Within r²SCAN, CuAu2InSb2 (P-4m2) is found to have a volume of 22.8 Å³/atom.